Simulation summary

| compound | symmetry | functional | result |
|---|---|---|---|
| Na2ReCl6 | R-3 | r²SCAN+rVV10 | 1L electron affinity 4.88 eV; layer thickness d (between outermost atomic centres) 2.76 angstrom; monolayer strain on release from the crystal 0.0 %; centre-to-centre layer separation in the crystal 5.57 angstrom; min. interlayer contact length 3.61 angstrom |
| Se1 Sn1 | Fmm2, No. 42 | r²SCAN+rVV10 | 1L electron affinity 3.22 eV; layer thickness d (between outermost atomic centres) 2.89 angstrom; centre-to-centre layer separation in the crystal 6.37 angstrom; min. interlayer contact length 3.53 angstrom |